Calculated properties

We ran r2SCAN on Y2PtAl6Si4 in R-3m and found that its ε_2 at 0.5 eV excluding the intraband (Drude) term is 14, its ε_2 at 0.75 eV excluding the intraband (Drude) term is 16, its ε_2 at 1 eV excluding the intraband (Drude) term is 21, its ε_2 at 1.25 eV excluding the intraband (Drude) term is 18, its ε_2 at 1.5 eV excluding the intraband (Drude) term is 16 and its ε_2 at 2 eV excluding the intraband (Drude) term is 25.